Computed values

PBE0 gives MgN₄Y₂Zr in I-42m, No. 121 (at the lattice parameters of MgIn₂ZrN₄) a calculated minimum direct band gap of 3.982 eV.
HSE gives CTe2 in P42/mnm (at 2 GPa) a calculated minimum direct band gap of 0.954 eV.
HISS gives MgCN2 in P63/mmc (+6.75% shear strain between [1-100] and [0001]) a calculated minimum direct band gap of 6.172 eV.
HSE gives ecandrewsite (O₃TiZn) (uniaxial strain ∥ [0001]: +0.5%) a calculated minimum direct band gap of 4.860 eV, a harmonic average of the effective mass of holes over crystal directions of 1.346 mₑ, a strain-induced change in total energy of 0.102 meV atom⁻¹ and a uniaxial stress (tension positive) of 1.110 GPa. Measurements on unstrained O3TiZn (R-3) find a band gap of 3.06 eV.
HSE gives C₄H₇I₂NTe₂ in Cc, No. 9 (uniaxial strain ∥ [001]: +3.6%) a calculated minimum direct band gap of 2.809 eV, a strain-induced change in total energy of 0.409 meV atom⁻¹ and a uniaxial stress (tension positive) of 0.179 GPa.
rev-vdW-DF2 predicts that a two-dimensional (2D) nanosheet of Ga₂SeTe (180°-twisted bilayer with Se in the hollow position) has a calculated minimum direct band gap of 0.845 eV.
HSE gives Ca₂FP in Pmmn, No. 59 a calculated minimum direct band gap of 1.909 eV.
HSE gives Ge₂HfO₈Zr in Cm, No. 8 (at the lattice parameters of HfTiGe₂O₈) a calculated minimum direct band gap of 6.038 eV.
DSH predicts that CdGa₂O₄ in Fd-3m, No. 227 (at the lattice parameters of CdIn₂O₄) has a calculated minimum direct band gap of 2.973 eV.
HISS predicts that Hg₃S₄Se₂Zn₃ in Cm, No. 8 has a calculated minimum direct band gap of 1.808 eV, a harmonic average of the effective mass of holes over crystal directions of 0.351 mₑ, a Voigt–Reuss–Hill shear modulus of 25.49 GPa, a Young's modulus (Voigt–Reuss–Hill average) of 68.00 GPa, a VRH Poisson's ratio of 0.334 and a longitudinal wave velocity of the polycrystalline aggregate of 3.995 km/s.
HSE gives AlGaN₂ in Pmn2₁, No. 31 (ε_biax = -4.5% in the (001) plane, all other strains zero) a calculated minimum direct band gap of 4.758 eV.
evGW0@r²SCAN gives Cd₃LiO₄Rb in Cm, No. 8 ([010] axis strained by +1%, remaining dimensions unchanged) a calculated minimum direct band gap of 1.956 eV.
DFT-LDA gives I₄InLi₂Tl in P2/m, No. 10 a calculated minimum direct band gap of 2.257 eV.
GGA-PBEsol gives C₄H₁₀F₄GeS₂ in P2₁/c, No. 14 a calculated minimum direct band gap of 4.492 eV.
MS1 gives Al₈NP₇ in P-4m2, No. 115 (at 6 GPa) a calculated minimum direct band gap of 1.415 eV.
HISS predicts that AlGaN₄Sc₂ in P4mm, No. 99 has a calculated minimum direct band gap of 1.979 eV and a harmonic average of the effective mass of holes over crystal directions of 0.407 mₑ.
HSE predicts that periclase (MgO) has a calculated minimum direct band gap of 6.594 eV. Experiment gives it a band gap of 7.6 eV.
r²SCAN gives Cd2Mg2SeTe3 in P3m1 (+1.5% shear strain between [1-100] and [11-20]) a calculated minimum direct band gap of 1.712 eV.
r²SCAN+D3(BJ) gives CdMgSe₃TeZn₂ in Cm, No. 8 a calculated minimum direct band gap of 1.730 eV.
rVV10 gives InAl2NP2 in P3m1 (at 8 GPa) a calculated minimum direct band gap of 0.233 eV.
HSE predicts that CdInPS in R3m has a calculated minimum direct band gap of 1.375 eV.
DFT-LDA predicts that C2H9N11O8 in C2/c (at 1.5 GPa) has a calculated minimum direct band gap of 2.836 eV.
r²SCAN+SOC predicts that BaO₆Sr₂Zn₃ in C2, No. 5 (at 6 GPa) has a calculated minimum direct band gap of 2.990 eV.
HSE06@PBE predicts that Al₄AsGa₂P₅ in Cm, No. 8 (+3% (001) biaxial strain) has a calculated minimum direct band gap of 2.436 eV.